Computed values

## HgPbSn$_{2}$Te$_{4}$ (P2/m)
HSE06 hybrid DFT results
cell volume (8 atoms): 253.1 Å³

## Ca$_{2}$MgBiSb (Cmc2$_{1}$)
r2SCAN+rVV10 results
unit cell volume: 601.2 Å³
number of formula units Z: 4

## MoIr2 (P6/mmm)
DFT (PBEsol) results
cell volume (Z = 1): 43.98 Å³
volume per atom: 14.66 Å³

## La$_{2}$Os$_{2}$Cl (P6$_{3}$/mmc)
r2SCAN+rVV10 results
unit cell volume (Z = 2): 258.9 Å³

## SnSi$_{3}$Ge$_{4}$ (P$\bar{4}$3m)
DFT-LDA results
cell volume: 179.5 Å³
number of formula units Z: 1

## Ti2S3 (R-3c)
r2SCAN meta-GGA results
unit cell volume (hexagonal axes, Z = 6): 534.9 Å³

## K2PF5 (I4mm)
DFT-LDA results
volume of the conventional unit cell (16 atoms): 236.3 Å³
volume per atom: 14.77 Å³

## Co$_{2}$AlSi$_{2}$ (P$\bar{3}$m1)
MACE-MPA-0 (machine-learned potential) results
cell volume V (5 atoms): 62.07 Å³
volume per atom: 12.41 Å³

## Li2TlCl3 (Immm)
r2SCAN meta-GGA results
cell volume (Z = 2): 269.6 Å³

## 3R-ScCuO$_{2}$
CHGNet 0.3.0 (machine-learned potential) results
unit-cell volume (hexagonal axes, 12 atoms): 156.4 Å³
volume per atom: 13.03 Å³

## ordered Ta$_{0.75}$Nb$_{0.25}$ (P4/mmm)
r2SCAN meta-GGA results
cell volume V (4 atoms): 72.12 Å³
volume per atom: 18.03 Å³

## AgHg$_{2}$InSe$_{2}$S$_{2}$ (Cm)
r2SCAN+SOC results
cell volume (16 atoms): 429.1 Å³

## MgCoSc$_{2}$SbI$_{4}$ (P3m1)
r2SCAN+rVV10 results
unit cell volume: 266.8 Å³
number of atoms in the cell: 9

## PdRh$_{2}$ (Immm)
DFT-LDA results
cell volume (6 atoms): 81.36 Å³

## Co$_{3}$MnF$_{12}$ (P$\bar{1}$)
r2SCAN+U results
unit cell volume: 382.1 Å³
number of formula units Z: 2

## V$_{2}$Nb$_{5}$ (R$\bar{3}$m)
BEEF-vdW results
volume of the unit cell (hexagonal axes): 355.3 Å³
number of atoms in the cell: 21